[WC] Mg2Cd2Se3Te (C2): conduction-band effective mass = 0.13 m_e
[HSE06 with spin–orbit coupling] Cu2HgS4Sn (No. 121): conduction-band effective mass = 0.13 m_e
[r2SCAN+rVV10] amorphous C42H29Si29 at 2.321 g/cm³ (remark: a learned potential made the glass; this method failed its lab check; its conductivities tend to be low): AF thermal conductivity at 100 K = 0.393 W/(m·K), AF thermal conductivity at 150 K = 0.612 W/(m·K), AF thermal conductivity at 200 K = 0.771 W/(m·K), AF thermal conductivity at 250 K = 0.884 W/(m·K), AF thermal conductivity at 400 K = 1.07 W/(m·K), AF thermal conductivity at 500 K = 1.13 W/(m·K)
[r2SCAN+rVV10] NpTe6Tl9 (No. 87): volume = 32.7 Å^3/atom
[r²SCAN] Ba2MgO6Pt (No. 225): C11 = 219 GPa, C12 = 88.6 GPa, C44 = 84.6 GPa
[r2SCAN+U] Co3Cu2O8 (No. 2): energy above the convex hull = 116 meV atom⁻¹, ρ = 6.10 g/cc
[r²SCAN] Ho5In3 (No. 193): avg. Bader charge (Ho) = 1.19 e, avg. Bader charge (In) = -1.99 e
[DD-RSH-CAM] Li3NaO4Si (No. 88), missing sodium atom (remark: further charges may be stable): (-/0) CTL above the VBM = 2.47 eV, (-/0) CTL below the CBM = 6.76 eV
[HSE06 with spin–orbit coupling] Ta3Sb (Pm-3n): intrinsic carrier concentration ni at T = 300 K = 4.8e+20 cm^-3, intrinsic carrier concentration ni at T = 600 K = 5.7e+20 cm^-3, intrinsic carrier concentration ni at T = 900 K = 7.3e+20 cm^-3
[r²SCAN] Pd2Pt3Sb2 (No. 12): Pd-4d N(EF) per eV per Pd atom = 0.33, Pt-5d N(EF) per eV per Pt atom = 0.30, Sb-5s N(EF) per eV per Sb atom = 0.086, Sb-5p N(EF) per eV per Sb atom = 0.34
[r2SCAN shifted to the HSE06 gap with spin–orbit coupling] AsBiTe3 (No. 11): calculated energy difference ΔE (absorption onset minus band gap) = 0.21 eV, E_onset (direct absorption, α = 10/μm) = 0.86 eV, coefficient of direct absorption for 589 nm light = 73 per μm, ideal solar cell efficiency η (thickness L = 0.5 μm, direct absorption) = 12.3 %
[r²SCAN] FrMgPO4·6H2O (No. 216): energy above the convex hull = 0.0 meV atom⁻¹, ρ = 2.96 g/cc, energy of formation including the spin-orbit interaction = -1.529 eV atom⁻¹
[PBEsol] TiVC2 (Pmmn): E_form = -0.72 eV atom⁻¹
[r2SCAN+rVV10 with HSE06 band edges] 1T-Se2Zr (No. 164), bromine dopant on a selenium site (remark: further charges may be stable): (0/+) CTL above the VBM = 0.96 eV, (0/+) CTL below the CBM = 0.01 eV
[r²SCAN] Mn4PtRh3(100) surface (No. 123): γ_surf = 2.02 J/m²
[HSE06 with spin–orbit coupling] C12H6Li2O4 (No. 14), electrons in the conduction band: maximum PF/τ at 300 K = 13 ×10¹⁰ W/(m K² s), maximum PF/τ at 600 K = 17 ×10¹⁰ W/(m K² s), maximum PF/τ at 900 K = 18 ×10¹⁰ W/(m K² s)
[r2SCAN+rVV10 with HSE06 band edges] P63/m Nb3S4(10-10) on I-42d AgGaS2(101) (remark: this method failed a lab check: a barrier's change between two metals on one substrate): ΦBn = 1.29 eV, ΦBp = 0.98 eV
[r²SCAN] CrRh2 (No. 194), biaxially strained by -1% in the (11-20) plane: lattice strain Δd/d0 of the (11-20) planes = 0.590 %
[r²SCAN] Al2NbNi4Sc (No. 123): 3d orbital population per Sc atom (occupied states) = 2.0, DOS-weighted average of E − EF over occupied Sc 3d states = -2.62 eV, 4d orbital population per Nb atom (occupied states) = 4.4, DOS-weighted average of E − EF over occupied Nb 4d states = -3.20 eV, 3d orbital population per Ni atom (occupied states) = 8.9, DOS-weighted average of E − EF over occupied Ni 3d states = -2.25 eV
[r²SCAN] Ba2CaB6O12 (R-3): electron–LO-phonon coupling constant αe = 3.05, electron polaron stabilization energy = 160 meV, e⁻ polaron eff. mass = 1.1 m_e, hole Fröhlich coupling constant = 7.97, mean polar LO phonon energy = 50 meV
[LDA] TaNb3AsBi3 (Pmm2): density of states N(E) averaged over approximately EF ± 0.2 eV = 0.290 states/eV per atom
[r2SCAN+rVV10] Ba6PdSe5 (No. 12): barium phonon band centre = 84 1/cm, palladium phonon band centre = 65 1/cm, selenium phonon band centre = 109 1/cm
[r2SCAN+rVV10] Sb2Te3 (Fdd2): antimony electric field gradient (Vzz) = -8.18 ×10²¹ V/m², magnitude of CQ(Sb) = 107 MHz, highest-frequency Sb NQR line = 32.2 MHz
[PBEsol] Ag2Sn5 (No. 12): density of states N(E) averaged over approximately EF ± 0.2 eV = 0.437 states/eV per atom